First-principles data

| crystal | system | theory | lattice thermal conductivity at 300 K, averaged over x, y and z [W/m-K] | in-plane (⊥ c) lattice thermal conductivity at 300 K [W/m-K] | κ_L along the c axis at 300 K [W/m-K] | orientation-averaged phonon thermal conductivity at 300 K for isotopically pure material [W/m-K] |
|---|---|---|---|---|---|---|
| wurtzite beryllium selenide | +1.5% [1-100]/[11-20] shear strain | PET-OMat-S (machine-learned potential) | 82.28 | 83.30 | 80.23 | 190.4 |